Calculated properties

Formula & Space group & Theory & Remark & Result \\
\hline
hexagonal BaZrSe$_3$ & P6$_3$/mmc & DFT (PBE) & - & magnetic moment 0.00 μB/formula unit \\
Y$_2$Ni$_2$C & P6$_3$/mmc & DFT (r2SCAN) & - & total spin moment 0.00 μB/formula unit \\
TiCo$_2$Zn & Fm-3m & DFT (r2SCAN) & - & magnetic moment 0.00 μB/formula unit \\
RbAgO & I4/mmm & DFT (r2SCAN) & - & magnetic moment 0.00 μB/formula unit \\
CaSmPd$_2$As$_2$ & P-3m1 & WC & another spin order may be lower & magnetic moment 5.12 μB per formula unit \\
Sc2Ir6B & Fm-3m & DFT (r2SCAN) & - & total magnetic moment 0.00 μB per formula unit \\
KNaZn$_2$As$_2$ & P-3m1 & r2SCAN+rVV10 & - & magnetic moment per formula unit 0.00 μB \\
CrIr$_2$ & C2/m & hybrid DFT (HSE06) & - & net magnetic moment per formula unit 0.00 μB \\
HgTe & F-43m & DFT-LDA & - & net moment 0.00 μB/formula unit \\
Rb$_2$TeBr$_2$Cl$_4$ & I4/m & r2SCAN+rVV10 & - & total spin moment 0.00 μB/formula unit \\
Ca$_3$Ni$_4$Ga$_4$ & I-43m & DFT (r2SCAN) & - & net magnetic moment 0.00 μB/formula unit \\
Ag$_4$Zn$_3$Al$_2$ & P-1 & r2SCAN+rVV10 & - & magnetic moment 0.00 μB/formula unit \\